First-principles data

ZrTa2AlC2 [No. 194] was studied in r²SCAN, where its field gradient Vzz (Zr) equals 0.32 ×10²¹ V/m², its field gradient's asymmetry (Zr) equals 0.00, its quadrupole coupling size (Zr) equals 1.35 MHz, its highest NQR line (Zr) equals 0.405 MHz, its field gradient Vzz (Ta) equals 9.96 ×10²¹ V/m² and its field gradient's asymmetry (Ta) equals 0.00.